Compound	Space group	System	Functional	Remark	Result
monoclinic CrSbI$_6$	#5	-	hybrid DFT (HSE06)	-	calculated bandgap 1.41 eV
I4/mmm Mn3Ga(001) on R-3 MnTiO3(01-12)	-	-	r2SCAN+rVV10	this method failed a lab check: work of separation	W$_{sep}$ 1.61 J/m2
tetragonal LiCuIn$_2$Se$_4$	#121	-	PET-OMat-S (machine-learned potential)	-	B$_0$ 41 GPa
orthorhombic C$_{12}$H$_{12}$GdNaO$_{12}$	#20	-	r2SCAN+rVV10 shifted to the HSE06 gap	-	E$_{onset}$ (direct absorption, α = 1/μm) 4.48 eV; calculated absorption onset energy minus bandgap 0.70 eV; E$_{onset}$ (direct absorption, α = 10/μm) 4.53 eV; linear absorption coefficient (direct transitions, 589 nm) 0.00 per μm; theoretical maximum power conversion efficiency of a 0.5 μm thick solar cell from direct absorption 0.0 %
monoclinic Na$_2$Cd$_3$Br$_8$	#12	-	r2SCAN+rVV10 shifted to the HSE06 gap	-	RI at 589 nm (vibration direction 9° from a) 1.93; refractive index at 589 nm approximately along c* 1.94; real part of the refractive index for E ∥ b at 589 nm 1.95
hexagonal Zr$_3$Re$_3$Si$_2$B	#189	-	DFT (r2SCAN)	-	mass per unit volume 10.90 g/cm³; energy above the convex hull of competing phases 73 meV per atom; crystal binding energy relative to isolated atoms 6.86 eV per atom; D(E$_F$) 0.54 per eV per atom
SrCdS2O8	R-3	on the lattice of SrMgS2O8	r2SCAN+D4	without LO-TO splitting	ω$_{max}$(Γ) 1193 cm⁻¹
rhombohedral ordered Mg$_{0.5}$Zn$_{0.5}$S	#160	-3% biaxial strain parallel to (0001)	DFT (r2SCAN)	-	ΔE vs. the undeformed cell 16.84 meV per atom; avg. in-plane stress (+ = tension) -4.282 GPa
tetragonal CaCu$_2$F$_{12}$	#115	-	r2SCAN+rVV10	-	net magnetization 0.00 Bohr magnetons per atom
trigonal calcium diiodide (CaI$_2$)	#164	(0001) face	r2SCAN+rVV10	-	surface EA (semi-local DFT) 2.86 eV; surface semi-local DFT ionization potential (IP) 6.59 eV
orthorhombic Cd$_2$HgSSe$_2$	#36	-	PET-MAD-S 1.6 (machine-learned potential)	-	lowest optical phonon frequency at Γ (imaginary shown as negative) 27.58 cm⁻¹
ZrMoS2Te2	Cm	Ta substituting for Zr, 25% Ta	rVV10	-	near-Fermi-level density of states (DOS, window half-width ≈ 0.4 eV) 0.656 states/eV per atom